Formula, Space group, System, Theory, Work function Φ [eV]
FeMnSiV, #216, "(110) facet, FeMnSiV-terminated, with FeMnSiV beneath", r²SCAN, 4.73